First-principles data

DFT-PBE run on CoRhAsBi [P3m1] finished: unit cell volume (4 atoms) = 70.96 Å³, volume per atom = 17.74 Å³
DFT (r2SCAN) run on delafossite ScCuO2 [R-3m] finished: volume of the unit cell (hexagonal axes) = 153.9 Å³, number of atoms in the cell = 12
DFT (LDA) run on Tl2AsPF8 [C2] finished: unit cell volume = 404.4 Å³, number of atoms in the cell = 24, volume per atom = 16.85 Å³
PET-OMAD-S (machine-learned potential) run on Mg5Sn2 [C2/m] finished: cell volume = 312.3 Å³, number of formula units Z = 2
PET-OMAD-S (machine-learned potential) run on Al8InScY2N12 [Cm] finished: cell volume = 577.5 Å³, number of formula units Z = 2
PET-OMAD-S (machine-learned potential) run on PbBi [P21/m] (remark: doubtful) finished: volume of the conventional unit cell = 124.3 Å³, number of atoms in the cell = 4, volume per atom = 31.08 Å³
DFT (r2SCAN) run on ZrLaAs [P4/nmm] finished: unit cell volume = 149.4 Å³, number of formula units Z = 2
r²SCAN+rVV10 run on La2O2Te3I2 [P-3m1] finished: cell volume V (9 atoms) = 267.7 Å³
DFT (r2SCAN) run on Ta4HgC2PS2 [P-6m2] finished: unit cell volume (Z = 1) = 166.2 Å³
DFT (r2SCAN) run on RuPt [R-3m] finished: unit cell volume (hexagonal axes) = 86.54 Å³, number of formula units Z = 3
vdW-DF-cx run on m-GaTe finished: volume of the unit cell (24 atoms) = 715.2 Å³
revTPSS run on Ti2C [P-3m1] finished: conventional cell volume = 39.11 Å³, number of formula units Z = 1
DFT (r2SCAN) run on AgLaSb2 [P4/nmm] finished: volume of the unit cell = 215.2 Å³, number of formula units Z = 2, volume per atom = 26.90 Å³
r²SCAN-L run on GaSb2BAs4 [P3m1] finished: conventional cell volume (8 atoms) = 205.3 Å³
DFT (r2SCAN) run on Cs2TeO3 [P321] finished: volume of the conventional unit cell (Z = 2) = 319.7 Å³
DFT-PBE run on Si3C [P-4m2] finished: cell volume V (4 atoms) = 59.77 Å³
MACE-MPA-0 (machine-learned potential) run on corundum-type In2S3 finished: volume of the conventional unit cell (hexagonal axes, Z = 6) = 678.8 Å³
DFT (r2SCAN) run on Ga2Sc2Y3N7 [R-3m] finished: cell volume (hexagonal axes, Z = 3) = 511.2 Å³, volume per atom = 12.17 Å³
vdW-DF2 run on AlYI [P-3m1] finished: volume of the conventional unit cell (Z = 2) = 191.9 Å³
DFT (r2SCAN) run on CeNi2Ga7 [Cmcm] finished: unit cell volume (40 atoms) = 682.8 Å³, volume per atom = 17.07 Å³
DFT (r2SCAN) run on Zr2SiGe [C2/m] finished: volume of the conventional unit cell = 150.6 Å³, number of formula units Z = 2, volume per atom = 18.83 Å³
DFT-PBE run on ordered Mg0.5Zn0.5Se [P-4m2] finished: cell volume V = 101.0 Å³, number of atoms in the cell = 4
DFT (r2SCAN) run on Pd2Pt [I4/mmm] finished: unit cell volume = 90.03 Å³, number of atoms in the cell = 6
DFT-PBEsol run on RhZnF6 [R-3] finished: unit cell volume (hexagonal axes, 24 atoms) = 295.6 Å³